Simulation summary

orthorhombic TaW₆ (Fmmm); SevenNet-l3i5 (machine-learned potential); volume of the conventional unit cell: 460.3 Å³; number of formula units Z: 4; volume per atom: 16.44 Å³